First-principles data

crystal & space group & method & static index of refraction (electronic only) & high-frequency dielectric constant & real part of the complex refractive index at 589 nm & optical anisotropy Δn in the long-wavelength limit & birefringence at 589 nm & ν$_d$ \\
\hline
HgSr$_2$F$_6$ & #71 & r²SCAN shifted to the HSE06 gap & 1.56 & 2.42 & 1.57 & 0.004 & 0.005 & 58 \\